Simulation summary

According to rVV10, CaAg₂Ga₄ (space group I4/mmm) has an electronic DOS in a window of about ±0.2 eV centered on the Fermi energy of 0.438 states/eV per atom. According to optB88-vdW, Zr₂ZnSi (space group P4/mmm) has an electronic DOS in a window of about ±0.2 eV centered on the Fermi energy of 0.798 states/eV per atom and an average v_F of 4.063 10⁵ m/s.